First-principles data

Formula	Symmetry	Case	Theory	Remark	Result
ZrO2	Pca21	Nb on Zr's site	r2SCAN with HSE06 band edges	-	zero phonon line (hole capture at charge 0) 3.84 eV; relaxation energy (hole capture at charge 0) 0.88 eV; mean phonon energy (hole capture at charge 0) 75 meV; lower bound on the Huang Rhys factor (hole capture at charge 0) 11.7; emission peak if radiative (hole capture at charge 0) 2.96 eV
Lu2WO6	P212121, #19	manganese incorporated on the tungsten sublattice	r2SCAN with HSE06 band edges	-	zero phonon line (electron capture at charge -1) 3.01 eV; relaxation energy (electron capture at charge -1) 1.05 eV; mean phonon energy (electron capture at charge -1) 54 meV; lower bound on the Huang Rhys factor (electron capture at charge -1) 19.7; emission peak if radiative (electron capture at charge -1) 1.96 eV
Cd4TeSeS2	I-42m	Te vacancy	r2SCAN+rVV10 with HSE06 band edges	further charges may be stable	zero phonon line (electron capture at charge +1) 1.07 eV; relaxation energy (electron capture at charge +1) 0.75 eV; mean phonon energy (electron capture at charge +1) 13 meV; lower bound on the Huang Rhys factor (electron capture at charge +1) 56.3; classical barrier to nonradiative capture (electron capture at charge +1) 0.04 eV
YVO4	I41/amd	V on Y's site	hybrid DFT (HSE06)	-	zero phonon line (electron capture at charge +1) 2.86 eV; relaxation energy (electron capture at charge +1) 0.93 eV; mean phonon energy (electron capture at charge +1) 86 meV; lower bound on the Huang Rhys factor (electron capture at charge +1) 10.8; emission peak if radiative (electron capture at charge +1) 1.93 eV
2H-CuAlO2	P63/mmc	interstitial Al	r2SCAN with HSE06 band edges	-	zero phonon line (electron capture at charge +2) 1.75 eV; relaxation energy (electron capture at charge +2) 0.45 eV; emission peak if radiative (electron capture at charge +2) 1.30 eV; emission width at 300 K (electron capture at charge +2) 0.39 eV
Ge4Se3S	P-1	Se vacancy, site 2i at 0.3 0.3 0.35	r2SCAN+rVV10 with HSE06 band edges	further charges may be stable	zero phonon line (electron capture at charge +2) 0.80 eV; relaxation energy (electron capture at charge +2) 0.32 eV; mean phonon energy (electron capture at charge +2) 9 meV; lower bound on the Huang Rhys factor (electron capture at charge +2) 34.0; classical barrier to nonradiative capture (electron capture at charge +2) 0.19 eV; emission peak if radiative (electron capture at charge +2) 0.49 eV
Ga7BN8	Cm, #8	gallium vacancy, site 4b, x/a = 0.34, y/b = 0.24, z/c = 0.17	hybrid DFT (HSE06)	-	zero phonon line (electron capture at charge +1) 1.78 eV; relaxation energy (electron capture at charge +1) 0.96 eV; mean phonon energy (electron capture at charge +1) 137 meV; lower bound on the Huang Rhys factor (electron capture at charge +1) 7.0; classical barrier to nonradiative capture (electron capture at charge +1) 0.18 eV
GeSb4S7	P21/m, #11	holmium incorporated on the antimony sublattice, Wyck. 2e, frac. coords [0.85, 0.25, 0.45]	r2SCAN+rVV10 with HSE06 band edges	further charges may be stable	zero phonon line (hole capture at charge -2) 1.20 eV; relaxation energy (hole capture at charge -2) 0.42 eV; mean phonon energy (hole capture at charge -2) 17 meV; lower bound on the Huang Rhys factor (hole capture at charge -2) 24.8; classical barrier to nonradiative capture (hole capture at charge -2) 0.36 eV; emission peak if radiative (hole capture at charge -2) 0.78 eV